C2SbTeTi4 (P-6m2) / r2SCAN / CIELAB lightness: 73 / redness (a*): 5 / b* value: 6 / C* value in CIELAB color space: 8